compound & symmetry & functional & remark & result \\
\hline
As$_{3}$Ga$_{2}$In & P3m1 & DFT (PBEsol) & - & unit cell volume 294.4 Å³; number of atoms in the cell 12 \\
KLiSe & Pnma & r²SCAN+rVV10 & - & unit cell volume (12 atoms) 279.2 Å³ \\
NaNbO3 & R3c & DFT (LDA) & - & unit cell volume (hexagonal axes) 345.1 Å³; number of atoms in the cell 30; volume per atom 11.50 Å³ \\
Cu6IrO8Cl & Fm-3m & r²SCAN+U & - & unit cell volume 744.3 Å³; number of atoms in the cell 64 \\
CdMgPt$_{3}$Si & R3m & DFT (PBEsol) & - & unit cell volume (hexagonal axes) 290.3 Å³; number of formula units Z 3 \\
B$_{2}$Cd$_{2}$F$_{14}$Fe & P$\bar{1}$ & HSEsol & - & unit cell volume (Z = 1) 258.8 Å³ \\
MgMnSe$_{2}$ & Cm & DFT (r2SCAN) & not the ground state & unit cell volume (Z = 4) 415.5 Å³; volume per atom 25.97 Å³ \\
GdPt3Cd4 & Immm & DFT (r2SCAN) & - & unit cell volume (16 atoms) 325.4 Å³ \\
Al$_{3}$As$_{3}$In$_{2}$P$_{2}$ & Cm & MACE-MPA-0 (machine-learned potential) & - & unit cell volume 488.7 Å³; number of atoms in the cell 20 \\
ClSSc & Pmmn & r²SCAN+D3(BJ) & - & unit cell volume 137.6 Å³; number of atoms in the cell 6; volume per atom 22.93 Å³ \\
Ag$_{2}$SSiTe$_{2}$ & Cmc2$_{1}$ & PET-OMat-S (machine-learned potential) & - & unit cell volume (Z = 4) 660.7 Å³ \\
Be$_{3}$Se$_{4}$Zn & I$\bar{4}$2m & r²SCAN+rVV10 & - & unit cell volume 292.8 Å³; number of atoms in the cell 16; volume per atom 18.30 Å³ \\
Ca$_{2}$O$_{8}$V$_{3}$Y & P$\bar{1}$ & PBE+U & - & unit cell volume (Z = 1) 180.6 Å³; volume per atom 12.90 Å³ \\
InGa2AlSb4 & P3m1 & DFT (LDA) & - & unit cell volume 235.0 Å³; number of formula units Z 1 \\
Sn(OH)Cl$_{3}$·3H$_{2}$O & P2$_{1}$/c & r²SCAN+rVV10 & - & unit cell volume 740.4 Å³; number of formula units Z 4 \\
NaInO2 & P63/mmc & DFT (r2SCAN) & - & unit cell volume (Z = 2) 100.2 Å³; volume per atom 12.53 Å³ \\